Be substituting for In in Pd3In (space group Pm-3m) (1 in 8) was studied in PET-OMAD-S (machine-learned potential), where its substitution energy equals 1.38 eV. Ga_Ge in Ca₃Ru₄Ge₄ (space group #217) (site fraction 1/12) was studied in AM05 (remark: doubtful: it includes the strain energy of another functional's geometry), where its substitution energy equals 0.60 eV. Within r2SCAN, Hg_Al (site 1 of 3) in WAl₅ (space group #182) (site fraction 1/30) is found to have a substitution energy of 2.02 eV. Ge_Sb (site 1 of 3) in Ga₇As₄Sb₃ (space group #1) (site fraction 1/6) was studied in PET-MAD-S 1.6 (machine-learned potential), where its substitution energy equals 0.54 eV.